Computed values

* TmMg3 (space group P63/mmc, #194): r2SCAN meta-GGA Tm d-orbital contribution to the DOS at the Fermi level 2.16 per eV per Tm atom